Within r²SCAN+SOC, CoSc4Zr (C2/m) is found to have a m_orb(Zr) for M ∥ b of -0.009 μB and a m_orb(Co) for M ∥ b of 0.040 μB.

Within r²SCAN, UO2(SeO4) (P21/c) is found to have a per-atom electron population of the occupied U(6d) states of 1.6, a U 6d-band center vs. VBM (occupied states) of -3.36 eV, a per-atom electron population of the occupied U(5f) states of 2.6, a U 5f-band center vs. VBM (occupied states) of -1.64 eV, a per-atom electron population of the occupied Se(4p) states of 1.4 and a Se 4p-band center vs. VBM (occupied states) of -5.41 eV.

InRh2Sc3 (P4/mmm) was studied in r²SCAN, where its stiffness coefficient c11 equals 207 GPa, its stiffness coefficient c12 equals 49.9 GPa, its stiffness coefficient c13 equals 83.9 GPa, its stiffness coefficient c33 equals 119 GPa, its stiffness coefficient c44 equals 54.6 GPa and its stiffness coefficient c66 equals 44.0 GPa.

O6TaTlW (Ima2) was studied in r²SCAN, where its cell volume per atom equals 15.7 Å³ per atom.

ordered Cd0.4Hg0.6S0.4Te0.6 (Imm2) (under 6 GPa) was studied in LDA, where its near-Fermi-level density of states (DOS, window half-width ≈ 0.2 eV) equals 0.346 states/eV per atom.

V_Hg in ordered Mg0.25Hg0.75Te (P-43m) (under the most favorable growth conditions for the defect) was studied in r²SCAN+rVV10 with HSE06 band edges (remark: further charges may be stable), where its defect formation energy with EF halfway between the VBM and CBM equals 1.30 eV.

V_Mn[0] in La3Mn4Sn4 (Immm) (at the Mn-rich extreme) was studied in r²SCAN, where its defect formation energy without geometry optimisation equals 0.53 eV and its Δμ_tot equals 3.6 μB.

Within r²SCAN+U, CrMnO12P3Ti (R3c) (remark: without LO-TO splitting) is found to have a highest phonon wavenumber at q = 0 (without LO–TO splitting) of 1245 cm⁻¹.